HgZn$_{3}$Te$_{4}$ [P3m1] by GLLB-SC => hole mass (harmonic mean over directions) 0.190 m_e
Zn$_{2}$STe [R3m], ε = -1.5% along [0001], all other strain components zero by GLLB-SC => hole mass (harmonic mean over directions) 0.257 m_e
AsI$_{3}$ [R$\bar{3}$], 4 GPa by r2SCAN => hole mass (harmonic mean over directions) 0.630 m_e
ZnSe, uniaxially strained by +1% along [001] by LDA => hole mass (harmonic mean over directions) 0.198 m_e [measured: unstrained ZnSe (F-43m): hole mass = 0.6 m_e (density-of-states)]
B3 ZnO, under biaxial strain of -1% in the (001) plane by r2SCAN => hole mass (harmonic mean over directions) 0.500 m_e, energy relative to the unstrained cell 1.380 meV/atom, mean in-plane stress, positive in tension -0.990 GPa [measured: unstrained ZnO (wurtzite, P63mc): hole mass = 0.59 m_e (single value)]
Ca$_{3}$PbF$_{8}$ [P4/mmm], +1.8% [110]/[001] shear strain by PBE => hole mass (harmonic mean over directions) 3.084 m_e, energy relative to the unstrained cell 0.355 meV/atom, shear stress 0.449 GPa
B$_{4}$PN$_{3}$ [P$\bar{4}$3m] by LDA => hole mass (harmonic mean over directions) 0.420 m_e, energy of mixing from BP and BN in the F-43m structure 487.7 meV/atom
WSSe [P-3m1], sheet, 2 layers by LDA (VWN) => hole mass (harmonic mean over directions) 0.726 m_e
HfTiSi$_{2}$O$_{8}$ [Cmmm], (2,2) superlattice by AM05 => hole mass (harmonic mean over directions) 1.857 m_e
MgZnO$_{2}$ [R3m] by LDA (remark: doubtful) => hole mass (harmonic mean over directions) 0.743 m_e
cubic Rb$_{2}$Se, ε$_{biax}$ = +2.4% in the (001) plane, all other strains zero by r2SCAN (remark: doubtful) => hole mass (harmonic mean over directions) 2.772 m_e
Al$_{2}$TaNbO$_{8}$ [Immm] by PBEsol => hole mass (harmonic mean over directions) 1.643 m_e